tetragonal Pt2TiV [No. 123] by DFT-r2SCAN -> bare intraband plasma frequency ħω_p 4.03 eV, energy of the lowest plasmon mode 12.27 eV, Q_LSP (−ε′/ε″) at 633 nm 0.15, total solar absorptance of an opaque surface 39 %, luminous transmittance of a 10 nm thick film 16 %, mean imaginary part of the interband dielectric function from 800 to 2500 nm 38
Ca2Pt2In3Ga [Cm] by DFT-r2SCAN -> bare intraband plasma frequency ħω_p 4.77 eV, lowest principal unscreened plasma frequency 3.93 eV, energy of the lowest plasmon mode 12.47 eV, Q_LSP (−ε′/ε″) at 633 nm 0.17, total solar absorptance of an opaque surface 41 %, luminous transmittance of a 10 nm thick film 29 %
tetragonal AlAuBaGe2 [No. 107] by DFT-r2SCAN -> bare intraband plasma frequency ħω_p 5.54 eV, lowest principal unscreened plasma frequency 4.19 eV, energy of the lowest plasmon mode 11.83 eV, Q_LSP (−ε′/ε″) at 633 nm 0.37, total solar absorptance of an opaque surface 38 %
tetragonal ordered TiNiCuIn0.5Al0.5 [No. 115] by DFT-r2SCAN -> bare intraband plasma frequency ħω_p 3.11 eV, lowest principal unscreened plasma frequency 2.99 eV, energy of the lowest plasmon mode 14.61 eV, total solar absorptance of an opaque surface 49 %, luminous transmittance of a 10 nm thick film 28 %, width of the hyperbolic region 0.00 eV
cubic Ge6Ir7La4 [No. 229] by DFT-r2SCAN -> bare intraband plasma frequency ħω_p 2.50 eV, energy of the lowest plasmon mode 15.15 eV, total solar absorptance of an opaque surface 51 %, luminous transmittance of a 10 nm thick film 17 %, mean imaginary part of the interband dielectric function from 800 to 2500 nm 17
hexagonal Yb [No. 194] by DFT-r2SCAN -> bare intraband plasma frequency ħω_p 2.47 eV, lowest principal unscreened plasma frequency 2.38 eV, energy of the lowest plasmon mode 6.95 eV, Q_LSP (−ε′/ε″) at 633 nm 0.22, total solar absorptance of an opaque surface 40 %, luminous transmittance of a 10 nm thick film 28 %
BaRh2Zn3 [P6/mmm] by DFT-r2SCAN -> bare intraband plasma frequency ħω_p 3.13 eV, lowest principal unscreened plasma frequency 2.85 eV, energy of the lowest plasmon mode 9.95 eV, Q_LSP (−ε′/ε″) at 633 nm 0.06, total solar absorptance of an opaque surface 47 %, luminous transmittance of a 10 nm thick film 34 %
rhombohedral AgIn2Mg [No. 166] by DFT-r2SCAN -> bare intraband plasma frequency ħω_p 7.27 eV, lowest principal unscreened plasma frequency 5.78 eV, energy of the lowest plasmon mode 10.48 eV, Q_LSP (−ε′/ε″) at 633 nm 1.2, total solar absorptance of an opaque surface 18 %, luminous transmittance of a 10 nm thick film 17 %
La3Rh2Cu2Si4 [Immm] by DFT-r2SCAN -> bare intraband plasma frequency ħω_p 3.73 eV, lowest principal unscreened plasma frequency 3.29 eV, energy of the lowest plasmon mode 14.37 eV, Q_LSP (−ε′/ε″) at 633 nm 0.18, total solar absorptance of an opaque surface 43 %, luminous transmittance of a 10 nm thick film 33 %
rhombohedral Cu2IrSr [No. 160] by DFT-r2SCAN -> bare intraband plasma frequency ħω_p 4.11 eV, lowest principal unscreened plasma frequency 2.66 eV, energy of the lowest plasmon mode 6.81 eV, total solar absorptance of an opaque surface 49 %, luminous transmittance of a 10 nm thick film 29 %, width of the hyperbolic region 0.00 eV
monoclinic AgBiPd4 [No. 12] by DFT-r2SCAN -> bare intraband plasma frequency ħω_p 5.09 eV, lowest principal unscreened plasma frequency 4.37 eV, Q_LSP (−ε′/ε″) at 633 nm 0.51, total solar absorptance of an opaque surface 34 %, luminous transmittance of a 10 nm thick film 28 %, width of the hyperbolic region 0.00 eV
tetragonal Ag5MgY2 [No. 139] by DFT-r2SCAN -> bare intraband plasma frequency ħω_p 4.64 eV, lowest principal unscreened plasma frequency 4.20 eV, energy of the lowest plasmon mode 9.73 eV, Q_LSP (−ε′/ε″) at 633 nm 0.55, total solar absorptance of an opaque surface 35 %, luminous transmittance of a 10 nm thick film 38 %
Ti4GaSiN2 [P-6m2] by DFT-r2SCAN -> bare intraband plasma frequency ħω_p 4.08 eV, lowest principal unscreened plasma frequency 2.89 eV, energy of the lowest plasmon mode 15.89 eV, total solar absorptance of an opaque surface 43 %, luminous transmittance of a 10 nm thick film 22 %, width of the hyperbolic region 0.00 eV
orthorhombic CoCr2Ni [No. 47] by DFT-r2SCAN -> bare intraband plasma frequency ħω_p 3.78 eV, lowest principal unscreened plasma frequency 3.53 eV, energy of the lowest plasmon mode 11.53 eV, total solar absorptance of an opaque surface 38 %, luminous transmittance of a 10 nm thick film 10 %, width of the hyperbolic region 0.00 eV
BaCaRh2Ge2 [P4mm] by r²SCAN+rVV10 -> bare intraband plasma frequency ħω_p 2.93 eV, lowest principal unscreened plasma frequency 2.77 eV, energy of the lowest plasmon mode 10.43 eV, total solar absorptance of an opaque surface 52 %, luminous transmittance of a 10 nm thick film 33 %, width of the hyperbolic region 0.00 eV
rhombohedral GaMn2Pd4Sn [No. 166] by DFT-r2SCAN -> bare intraband plasma frequency ħω_p 5.84 eV, lowest principal unscreened plasma frequency 5.37 eV, energy of the lowest plasmon mode 13.11 eV, Q_LSP (−ε′/ε″) at 633 nm 0.59, total solar absorptance of an opaque surface 36 %, luminous transmittance of a 10 nm thick film 48 %
tetragonal CoMgP [No. 129] by DFT-r2SCAN -> bare intraband plasma frequency ħω_p 3.48 eV, lowest principal unscreened plasma frequency 2.21 eV, energy of the lowest plasmon mode 19.40 eV, total solar absorptance of an opaque surface 52 %, luminous transmittance of a 10 nm thick film 43 %, width of the hyperbolic region 0.00 eV
tetragonal La4SiZn3 [No. 123] by DFT-r2SCAN -> bare intraband plasma frequency ħω_p 2.69 eV, lowest principal unscreened plasma frequency 2.40 eV, energy of the lowest plasmon mode 11.93 eV, Q_LSP (−ε′/ε″) at 633 nm 0.15, total solar absorptance of an opaque surface 39 %, luminous transmittance of a 10 nm thick film 22 %
MgPt7 [Fm-3m] by DFT-r2SCAN -> bare intraband plasma frequency ħω_p 7.00 eV, Q_LSP (−ε′/ε″) at 633 nm 1.3, total solar absorptance of an opaque surface 21 %, luminous transmittance of a 10 nm thick film 25 %, mean imaginary part of the interband dielectric function from 800 to 2500 nm 48
monoclinic Ge2La3Zn4 [No. 12] by DFT-r2SCAN -> bare intraband plasma frequency ħω_p 2.22 eV, lowest principal unscreened plasma frequency 1.65 eV, energy of the lowest plasmon mode 12.67 eV, total solar absorptance of an opaque surface 49 %, luminous transmittance of a 10 nm thick film 26 %, width of the hyperbolic region 0.00 eV
triclinic CuGa2Pt [No. 2] by DFT-r2SCAN -> bare intraband plasma frequency ħω_p 5.73 eV, lowest principal unscreened plasma frequency 5.39 eV, energy of the lowest plasmon mode 14.65 eV, Q_LSP (−ε′/ε″) at 633 nm 0.44, total solar absorptance of an opaque surface 33 %, luminous transmittance of a 10 nm thick film 26 %
orthorhombic Ca3Ni4Y3 [No. 38] by DFT-r2SCAN -> bare intraband plasma frequency ħω_p 2.30 eV, lowest principal unscreened plasma frequency 2.10 eV, energy of the lowest plasmon mode 8.14 eV, Q_LSP (−ε′/ε″) at 633 nm 0.26, total solar absorptance of an opaque surface 39 %, luminous transmittance of a 10 nm thick film 28 %
tetragonal AuTiV2 [No. 131] by DFT-r2SCAN -> bare intraband plasma frequency ħω_p 2.41 eV, energy of the lowest plasmon mode 13.57 eV, Q_LSP (−ε′/ε″) at 633 nm 0.04, total solar absorptance of an opaque surface 39 %, luminous transmittance of a 10 nm thick film 18 %, mean imaginary part of the interband dielectric function from 800 to 2500 nm 53
monoclinic HfIn2Pd8 [No. 12] by DFT-r2SCAN -> bare intraband plasma frequency ħω_p 3.82 eV, lowest principal unscreened plasma frequency 3.64 eV, Q_LSP (−ε′/ε″) at 633 nm 0.15, total solar absorptance of an opaque surface 39 %, luminous transmittance of a 10 nm thick film 24 %, width of the hyperbolic region 0.00 eV
TiRhIrCu [F-43m] by DFT-r2SCAN -> bare intraband plasma frequency ħω_p 4.82 eV, energy of the lowest plasmon mode 9.60 eV, total solar absorptance of an opaque surface 40 %, luminous transmittance of a 10 nm thick film 16 %, mean imaginary part of the interband dielectric function from 800 to 2500 nm 34
tetragonal BiLa8Si5 [No. 82] by DFT-r2SCAN -> bare intraband plasma frequency ħω_p 1.34 eV, lowest principal unscreened plasma frequency 0.95 eV, energy of the lowest plasmon mode 12.97 eV, total solar absorptance of an opaque surface 53 %, luminous transmittance of a 10 nm thick film 30 %, width of the hyperbolic region 0.00 eV
orthorhombic Fe2RuSi [No. 47] by DFT-r2SCAN -> bare intraband plasma frequency ħω_p 3.70 eV, lowest principal unscreened plasma frequency 1.26 eV, energy of the lowest plasmon mode 20.58 eV, total solar absorptance of an opaque surface 41 %, luminous transmittance of a 10 nm thick film 17 %, width of the hyperbolic region 0.00 eV
tetragonal FLaPRu [No. 129] by DFT-r2SCAN -> bare intraband plasma frequency ħω_p 2.55 eV, lowest principal unscreened plasma frequency 1.16 eV, energy of the lowest plasmon mode 10.54 eV, total solar absorptance of an opaque surface 60 %, luminous transmittance of a 10 nm thick film 26 %, width of the hyperbolic region 0.16 eV
tetragonal AlPd2Ti [No. 123] by DFT-r2SCAN -> bare intraband plasma frequency ħω_p 4.81 eV, lowest principal unscreened plasma frequency 4.56 eV, energy of the lowest plasmon mode 14.15 eV, Q_LSP (−ε′/ε″) at 633 nm 0.21, total solar absorptance of an opaque surface 42 %, luminous transmittance of a 10 nm thick film 36 %
NbW [P4/nmm] by DFT-r2SCAN -> bare intraband plasma frequency ħω_p 7.60 eV, lowest principal unscreened plasma frequency 7.40 eV, energy of the lowest plasmon mode 14.68 eV, Q_LSP (−ε′/ε″) at 633 nm 0.12, total solar absorptance of an opaque surface 34 %, luminous transmittance of a 10 nm thick film 19 %
tetragonal Al2CoFe [No. 139] by DFT-r2SCAN -> bare intraband plasma frequency ħω_p 3.51 eV, lowest principal unscreened plasma frequency 3.41 eV, energy of the lowest plasmon mode 19.47 eV, total solar absorptance of an opaque surface 49 %, luminous transmittance of a 10 nm thick film 28 %, width of the hyperbolic region 0.00 eV
tetragonal ordered Ba0.5Ca0.5RuGe [No. 99] by DFT-r2SCAN -> bare intraband plasma frequency ħω_p 1.92 eV, lowest principal unscreened plasma frequency 1.85 eV, energy of the lowest plasmon mode 12.18 eV, total solar absorptance of an opaque surface 55 %, luminous transmittance of a 10 nm thick film 34 %, width of the hyperbolic region 0.00 eV